Calculated properties

When a 2D form of In2SeS (P3m1, No. 156) (1-layer) is calculated with PBE+D3(BJ), the energy of cleavage is 0.3 J/m².
We ran PBE+D3(BJ) on a 2D form of BiSbSeTe2 (R3m, No. 160) (2 layers thick) and found that its energy of cleavage is 0.4 J/m².
When a 2D form of scandium telluride (Sc2Te3) (R-3m, No. 166) (3 layers thick) is calculated with PBE+D3(BJ), the energy of cleavage is 0.4 J/m².
We ran PET-MAD-S 1.6+D3(BJ) (machine-learned potential) on a 2D form of zirconium tin sulfide (ZrSnS4) (P2/m, No. 10) (3 layers thick) and found that its energy of cleavage is 0.3 J/m².
We ran PBE+D3(BJ) on a sheet of ZrCl (R-3m) (3 layers) and found that its energy of cleavage is 0.3 J/m².
We ran r2SCAN+D3(BJ) on a sheet of SbAsO4 (P21/m) (2 layers) and found that its energy of cleavage is 0.5 J/m².
We ran PBE+D3 on a sheet of 1T-SnSe2 (P-3m1) (4 layers) and found that its energy of cleavage is 0.3 J/m².
When a sheet of Ta2PdS6 (C2/m) (2 layers) is calculated with rev-vdW-DF2, the energy of cleavage is 0.4 J/m².
When a 2D form of magnesium lead iodide (MgPb3I8) (P2/m, No. 10) (2 layers thick) is calculated with PET-OMat-S+D3(BJ) (machine-learned potential), the energy of cleavage is 0.2 J/m².
We ran PBE+D3(BJ) on a 2D form of BiSbS3 (R3m, No. 160) (1-layer) and found that its energy of cleavage is 0.3 J/m².
We ran LDA on a 2D form of hexagonal graphite (C) (1-layer) and found that its energy of cleavage is 0.1 J/m².
When a 2D form of rhombohedral WS2 (2 layers thick) is calculated with PET-OMat-S+D3(BJ) (machine-learned potential), the energy of cleavage is 0.5 J/m².